Q: What does GGA-PBEsol give for triclinic Cd₃Hg₂S₄Se₂Zn in P1?
A: The excess enthalpy over a mechanical mixture of P1 Cd₃Hg₃S₄Se₂ and P1 Zn₃Cd₃S₄Se₂ is -5.438 meV atom⁻¹.